CaSrRbO6I (space group R3), at p = 2.5 GPa by DFT (r2SCAN) -> lowest optical phonon at the zone centre (negative if imaginary) 92.55 cm⁻¹, mean electronic relative permittivity 3.062, long-wavelength refractive index (mean over directions) 1.750, birefringence (extraordinary less ordinary index) 0.016
GaCu2AsSe4 (space group I-42m) by PET-OMat-S (machine-learned potential) -> lowest optical phonon at the zone centre (negative if imaginary) 52.22 cm⁻¹
AuLaO2 (space group R-3m) by hybrid DFT (HSE06) -> lowest optical phonon at the zone centre (negative if imaginary) 84.52 cm⁻¹
anatase TiO2 (space group I41/amd) by DFT (r2SCAN) -> lowest optical phonon at the zone centre (negative if imaginary) 137.7 cm⁻¹, mean electronic relative permittivity 6.014, long-wavelength refractive index (mean over directions) 2.452, birefringence (extraordinary less ordinary index) -0.090 [experiment: electronic permittivity 6.25 (anatase, at 600 nm), refractive index 2.52 (anatase), size of the birefringence 0.073 (anatase, at 589 nm)]
ordered In0.5Ga2.5BSb4 (space group R3m), uniaxially strained by -1% along [11-20] by DFT (r2SCAN) -> lowest optical phonon at the zone centre (negative if imaginary) 24.78 cm⁻¹
WNbS2Se2 (space group P-6m2) by BEEF-vdW -> lowest optical phonon at the zone centre (negative if imaginary) 12.13 cm⁻¹
Nb4Co3Ir (space group I4/mmm) by PET-MAD-S 1.6 (machine-learned potential) -> lowest optical phonon at the zone centre (negative if imaginary) 60.36 cm⁻¹
Al2CaGe2 (space group P-3m1) by DFT (r2SCAN) -> lowest optical phonon at the zone centre (negative if imaginary) 91.82 cm⁻¹
Ti2LiSb3 (space group P-4m2) by PET-OMAD-S (machine-learned potential) -> lowest optical phonon at the zone centre (negative if imaginary) 74.52 cm⁻¹
ordered Pb2CdS1.5Se1.5 (space group C2/m) by DFT (r2SCAN) -> lowest optical phonon at the zone centre (negative if imaginary) -40.61 cm⁻¹
AsSeCl (space group P3m1) by PET-MAD-S 1.6+D3(BJ) (machine-learned potential) -> lowest optical phonon at the zone centre (negative if imaginary) 95.00 cm⁻¹
Cu2GeS3 (space group Imm2), -1.2% uniaxial strain along [001] by CHGNet 0.3.0 (machine-learned potential) -> lowest optical phonon at the zone centre (negative if imaginary) 54.65 cm⁻¹